According to r2SCAN shifted to the HSE06 gap, LiGeTaO₅ (C2/c) has a refractive index at 589 nm (perpendicular to the bc plane) of 1.85, a refractive index at 589 nm (along b) of 1.90 and a refractive index at 589 nm (along c) of 1.95.
At the r2SCAN level, a LuCuSe₂(01-11) slab (P3m1) (remark: may be polar) shows a surface energy of 0.51 J/m2.
According to r2SCAN, Ba₂HfZrO₆ (Fm-3m) has an electrons per atom (filled shells, O 2p) of 5.1 and a band centre from the valence band top (filled shells, O 2p) of -1.69 eV.
At the r2SCAN level, Y₃Zr₃IrTe₂ (P-62m) shows an elastic constant (C11) of 141 GPa, an elastic constant (C12) of 59.3 GPa, an elastic constant (C13) of 59.5 GPa, an elastic constant (C33) of 116 GPa and an elastic constant (C44) of 67.0 GPa.
At the r2SCAN+rVV10 level, Cs₃Hg₂SnBr₉ (P-3m1) shows a plasma frequency of 1.18 eV, a rms Fermi velocity of 5.26 ×10⁵ m/s, a resistivity times mean free path of 206 ×10⁻¹⁶ Ω m², a lowest plasma frequency of 1.09 eV, a highest plasma frequency of 1.35 eV and a resistivity times mean free path along best axis of 179 ×10⁻¹⁶ Ω m².
According to r2SCAN+U, NiTi₄(PO₄)₆ (R-3) (at 600 K) has a cubic forces at classical thermal displacements percent of harmonic of 18, a four phonon percent of heat carrying phonons scattering of 30 and a tunnelling percent of conductivity of 54.
At the r2SCAN level, Ca5MgMn11BeP12 (P1) shows a shear modulus of 45 GPa and a Young's modulus of 110 GPa.
At the r2SCAN+rVV10 level, orthorhombic CuTe(001) with a tetragonal Sn(110) overlayer, fit 2 shows a work of separation of 0.457 J/m², a shortest distance across of 3.43 Å and a contact potential of -0.161 eV.
According to r2SCAN, yttrium orthovanadate (P4/nbm) has a mean Bader basin volume (Y) of 12.1 Å³, a mean Bader basin volume (V) of 6.8 Å³ and a mean Bader basin volume (O) of 12.8 Å³.
According to r2SCAN+rVV10, Sr(111)/rock salt-structured ZrN(110) has a work of separation of 2.19 J/m², a contact angle of 0 degrees and a spacing of 2.03 Å.
According to r2SCAN, Ag₂Au₃Sb (Cmmm) has an elastic constant (C44) of 11.9 GPa, an elastic constant (C55) of 33.4 GPa and an elastic constant (C66) of 6.9 GPa.
At the r2SCAN+U level, Cs2NaCeCl6 (Fm-3m) (remark: has imaginary modes) shows a most imaginary phonon frequency of -24 cm-1, a highest phonon frequency of 283 cm-1 and a highest longitudinal phonon frequency at gamma of 280 cm-1.
According to r2SCAN, tellurium substituting for gallium in glassy O₀.₅₇₁₄In₀.₁₄₂₉Ga₀.₁₄₂₉Zn₀.₁₄₂₉ (mean over sites, Fermi level at the valence band's top, against trigonal Te and α-Ga) (remark: the same calculation in HSE06 failed its lab check; a learned potential made the glass) has a formation energy (charge +3) of 0.67 eV, a formation energy (charge +2) of 1.56 eV and a formation energy (charge +1) of 1.82 eV.
According to r2SCAN+rVV10, C₂H₁₂ClNNa₂O₈P₂ (P2₁/m) has an electrons per atom (filled shells, C 2p) of 3.2, a band centre from the valence band top (filled shells, C 2p) of -4.20 eV, an electrons per atom (filled shells, P 3p) of 1.3, a band centre from the valence band top (filled shells, P 3p) of -5.19 eV, an electrons per atom (filled shells, O 2p) of 5.0 and a band centre from the valence band top (filled shells, O 2p) of -2.88 eV.
According to HSE06, CdZn₅SSe₅ (P3m1) has a volume of 23.5 Å³/atom.
According to HSE06, CoInSn (P4/mbm) (remark: doubtful: it includes the strain energy of another functional's geometry) has a formation energy of 0.18 eV/atom.
According to r2SCAN with spin–orbit coupling, mobile holes (h⁺) in Ca₂HfZrN₄ (P2/m) (remark: The undoped crystal's own electrons and holes change the coefficient by 10 μV/K or more up to 10¹⁸ per cm³ at 900 K, and the second set's often at heavier doping and lower temperature too. Those values hang on the gap, and on giving electrons and holes the same relaxation time. r2SCAN usually makes a gap too narrow. HSE06 gives these bands a gap of 1.37 eV) has a Seebeck coefficient at 900 K (doping 1e+18 per cm³) of 252 μV/K, a Seebeck coefficient at 900 K (doping 1e+19 per cm³) of 432 μV/K, a Seebeck coefficient at 900 K (doping 1e+20 per cm³) of 252 μV/K and a Seebeck coefficient at 900 K (doping 1e+21 per cm³) of 122 μV/K.
According to r2SCAN, Ir₂MnGa (P4/mmm) has a states at Fermi level with spin-orbit coupling of 0.40 per eV per atom.
At the SCAN+rVV10 level, Ta₃In (Pm-3n) shows a formation energy of 0.06 eV/atom.
At the r2SCAN+U level, BaNi₂Sn₂O₇ (I4/mmm) shows a hole mass (in the ab plane) of 1.7 m_e and a hole mass (along c) of 34 m_e.
At the MS1 level, TaW₂N₃ (P4/mmm) shows a density of states within about 0.2 eV of the Fermi level of 0.220 states/eV per atom.
As measured, InSe (phase not stated) has a density of 5.55 g/cm³. According to r2SCAN+rVV10, InSe (I4/mmm) has a density of 6.54 g/cm³, an energy above competing phases of 39 meV/atom and a cohesive energy of 3.29 eV/atom.
According to r2SCAN, Ba8Sb (I4/mmm) has a net magnetic moment of 0.00 μB/atom.
At the r2SCAN+rVV10 level, Bi₂InTe₃ (I4/mmm) shows a density of 7.85 g/cm³, an energy above competing phases of 185 meV/atom, a cohesive energy of 2.66 eV/atom and a states at Fermi level of 0.40 per eV per atom.
At the r2SCAN+rVV10 with HSE06 band edges level, a copper atom occupying a zinc lattice site in sphalerite zinc telluride (in the growth that favours it most) shows a formation energy with Fermi level at valence band top (charge 0) of 0.67 eV and a formation energy with Fermi level at valence band top (charge -1) of 0.91 eV.
At the r2SCAN level, strontium zinc niobate (P-3m1) shows a formation energy of -3.01 eV/atom.
According to r2SCAN, Lu₆Y₄Te₁₅ (C2/m) has an electronic permittivity by r2SCAN of 8.37.
At the r2SCAN+rVV10 level, AgZn₂InTe₄ (I-42m) shows a formation energy of -0.42 eV/atom.
At the r2SCAN with spin–orbit coupling level, HgCdSeS (R3m) (remark: The undoped crystal's own electrons and holes change the coefficient by 10 μV/K or more up to 10¹⁸ per cm³ at 300 K, up to 10¹⁹ at 600 K and up to 10²⁰ at 900 K, and the second set's often at heavier doping and lower temperature too. Those values, of which some even have their sign reversed, hang on the gap, and on giving electrons and holes the same relaxation time. r2SCAN usually makes a gap too narrow. HSE06 gives these bands a gap of 0.58 eV) shows a undoped conductivity over relaxation time (300 K) of 0.066 ×10¹⁸ per Ω m s, a undoped conductivity over relaxation time (600 K) of 0.60 ×10¹⁸ per Ω m s and a undoped conductivity over relaxation time (900 K) of 1.5 ×10¹⁸ per Ω m s.
At the HSE06+D3 level, magnesium telluride (R-3m) shows a lowest optical phonon at the zone centre (negative if imaginary) of 61.83 cm⁻¹.
At the LDA level, Al₂WO₆ (P-31m) shows a hole mass (harmonic mean over directions) of 0.824 m_e.
According to r2SCAN shifted to the HSE06 gap, Li2DyErS4 (P2/m) (remark: 4f levels left out) has an onset of direct absorption at 1 per μm of 3.89 eV, a calculated onset above band gap of 1.01 eV, an onset of direct absorption at 10 per μm of 3.95 eV, a direct absorption at 589 nm of 0.00 per μm and an efficiency of an ideal solar cell 0.5 μm thick by direct absorption of 0.2 %.